When Nb$_{3}$Al$_{8}$(100) surface (C2/m) (d$_{slab}$ = 4.6 Å) is calculated with vdW-DF2, the work function φ is 3.83 eV. We ran r2SCAN meta-GGA on YCo$_{12}$B$_{6}$(10-11) surface (R-3m) (terminated by 2 Co over Co) and found that its work function φ is 4.23 eV. When cubic perovskite BaOsO$_{3}$(100) surface (terminated by OsO$_{2}$ over BaO) is calculated with r2SCAN meta-GGA, the work function φ is 5.97 eV. When Pt$_{4}$NiCu$_{4}$(001) surface (I4/mmm) (d$_{slab}$ = 3.7 Å) is calculated with r2SCAN meta-GGA (remark: doubtful), the work function φ is 5.15 eV. When the (102) surface of MnSn (P4/nmm) is calculated with r2SCAN meta-GGA, the work function φ is 4.56 eV. When Zr$_{4}$TaC$_{4}$(100) surface (I4/m) (d$_{slab}$ = 10.9 Å) is calculated with r2SCAN meta-GGA, the work function φ is 3.22 eV. When Ba$_{2}$NF(10-10) surface (R-3m) (d$_{slab}$ = 10.2 Å) is calculated with DFT (PBEsol), the work function φ is 1.89 eV. When Mo$_{3}$S$_{4}$(010) surface (P-1) (terminated by S over S, 2 Mo and 2 Mo) is calculated with r2SCAN meta-GGA, the work function φ is 4.89 eV. We ran r2SCAN+rVV10 on C$_{8}$H$_{8}$DyNO$_{9}$(101) surface (P-1) (terminated by O over O and H) and found that its work function φ is 3.23 eV. When ErZn$_{2}$(101) surface (Imma) (terminated by 2 Zn over Er) is calculated with r2SCAN meta-GGA, the work function φ is 4.55 eV. When GdHg$_{3}$(21-30) surface (P6$_{3}$/mmc) is calculated with DFT (PBEsol), the work function φ is 4.08 eV. When CaLaPd$_{4}$Ge$_{2}$(11-20) surface (P-6m2) (d$_{slab}$ = 6.5 Å) is calculated with DFT (PBEsol), the work function φ is 3.68 eV.